r2SCAN with spin–orbit coupling predicts that monoclinic As3SbSe6 in P2_1/m, No. 11 (remark: The undoped crystal's own electrons and holes change the coefficient by 10 μV/K or more up to 10¹⁸ per cm³ at 600 K and up to 10¹⁹ at 900 K, and the second set's often at heavier doping and lower temperature too. Those values, of which some even have their sign reversed, hang on the gap, and on giving electrons and holes the same relaxation time. r2SCAN usually makes a gap too narrow. HSE06 gives these bands a gap of 0.91 eV) has a Seebeck coefficient at zero doping and 300 K with 1/τ(E) ∝ DOS(E) of -914 μV/K, a Seebeck coefficient at zero doping and 600 K with 1/τ(E) ∝ DOS(E) of -498 μV/K and a Seebeck coefficient at zero doping and 900 K with 1/τ(E) ∝ DOS(E) of -345 μV/K.
r2SCAN predicts that Nb3Sb in Pm-3n has a unit-cell edge length a of 5.278 Å, a crystallographic density Dx of 9.046 g/cm^3, an average nearest-neighbor distance ⟨dNN⟩ of 2.717 Å, a smallest first-neighbour distance of antimony of 2.950 Å and a longest Sb–neighbour distance in the first coordination sphere of 2.950 Å. In experiments on it, a = 5.264 Å (β-W) and the density is 8.83 g/cm³ (β-W).
r2SCAN+rVV10 predicts that triclinic C26H28N6 in P-1, No. 2 has a 2p-projected electron count per C site in the occupied bands of 2.8, a C 2p-band center vs. VBM (occupied states) of -5.03 eV, a 1s-projected electron count per H site in the occupied bands of 0.7, a H 1s-band center vs. VBM (occupied states) of -5.61 eV, a 2p-projected electron count per N site in the occupied bands of 3.5 and a N 2p-band center vs. VBM (occupied states) of -3.56 eV.
r2SCAN predicts that orthorhombic AuCs2F8I in Immm, No. 71 has a cell volume per atom of 19.6 A^3/atom.
r2SCAN gives tetragonal Cu2S4SiSr in I-42m, No. 121 (remark: signs depend on the cell's orientation) a piezo constant e14 of -0.26 C/m² and a piezo constant e36 of -0.32 C/m².
HSE06 gives a (110)-oriented slab of CoRuY2 (thickness t ≈ 7 Å) a calculated VBM–CBM gap of 0.00 eV.
r2SCAN+rVV10 predicts that monoclinic C4H4O4 in P2_1/c, No. 14 has a density of states effective mass for electrons of 5.2 m0, a CB effective density of states at 300 K of 3e+20 per cm³, a splitting between the lowest and second-lowest conduction bands of 0.00 eV, an effective mass of a hole (m*h) of 2.1 m0, a hole DOS mass mdh of 3.8 m0 and an effective density of states for holes at T = 300 K of 1.9e+20 per cm³.
r2SCAN+rVV10 gives tetragonal Au2BaS2 in I4_1/amd, No. 141 a CBM effective mass of 0.42 m0.
r2SCAN with HSE06 band edges predicts that Sn_As in tetragonal As5Co5Ta4 in I-4, No. 82 (at (x, y, z) = (0.09, 0.21, 0.75), Wyckoff 8g) (remark: further charges may be stable) has a transition level ε(0/−1) measured from the VBM of 0.95 eV and a transition level ε(0/−1) measured down from the CBM of 0.94 eV.
r2SCAN predicts that hexagonal Pt2SrZn3 in P6/mmm, No. 191 has a ρλ product along the least favorable axis of 21.3 ×10⁻¹⁶ Ω m².
HSE06 gives amorphous Si0.43Y0.3Al0.27O0.858N0.572 (remark: a learned potential made the glass) a calculated Eg including tail states of 4.143 eV.
r2SCAN+rVV10 gives the TaIr3(100)/Co3O4(100) interface (remark: this method failed a lab check: work of separation) a work of separation of 4.61 J m-2.